Mg4CoSTe4 (space group No. 82) was studied in DFT (PBEsol), where its unit cell volume (20 atoms) equals 585.5 Å³.

La3YAu4Si4 (space group No. 12) was studied in HSE06 hybrid DFT, where its unit cell volume (Z = 2) equals 542.3 Å³.

Li2TaBiO6 (space group No. 146) was studied in DFT (PBEsol), where its unit cell volume (hexagonal axes, Z = 3) equals 331.4 Å³.

Within r2SCAN meta-GGA, Na2PdSnSe4 (space group No. 140) is found to have a unit cell volume (Z = 4) of 784.3 Å³.

Within DFT (PBEsol), Ga6Se7 (space group No. 11) is found to have a unit cell volume of 549.4 Å³ and a number of atoms in the cell of 26.

AcPd2As2 (space group I4/mmm) was studied in r2SCAN meta-GGA, where its unit cell volume equals 205.4 Å³ and its number of formula units Z equals 2.

Cd2ZnTe3 (space group No. 156) was studied in DFT (PBEsol), where its unit cell volume (Z = 1) equals 193.1 Å³.

Within r2SCAN meta-GGA, Ti2AuNiAl2 (space group No. 187) is found to have a unit cell volume (6 atoms) of 90.51 Å³.

GeHfO3 (space group R3m) was studied in r2SCAN meta-GGA, where its unit cell volume (hexagonal axes, Z = 3) equals 208.7 Å³.

Ce2Ta4C5 (space group No. 12) was studied in r2SCAN meta-GGA, where its unit cell volume equals 297.7 Å³ and its number of atoms in the cell equals 22.

Ti4Mn2InSn (space group No. 115) was studied in r2SCAN meta-GGA, where its unit cell volume (Z = 1) equals 138.3 Å³.

CuGeSiAsTe (space group P21/c) was studied in r2SCAN meta-GGA, where its unit cell volume (20 atoms) equals 486.0 Å³ and its volume per atom equals 24.30 Å³.

Within r2SCAN meta-GGA, Sr6Sc2Al4O15 (space group No. 5) is found to have a unit cell volume (Z = 2) of 731.7 Å³ and a volume per atom of 13.55 Å³.

Fe14AlSi (space group No. 123) was studied in r2SCAN meta-GGA, where its unit cell volume (Z = 1) equals 187.5 Å³ and its volume per atom equals 11.72 Å³.

YIr2Ga2 (space group No. 139) was studied in r2SCAN meta-GGA, where its unit cell volume (Z = 2) equals 181.0 Å³.

Within vdW-DF3-opt1, ZnIn2SnAs4 (space group No. 121) is found to have a unit cell volume of 423.8 Å³ and a number of formula units Z of 2.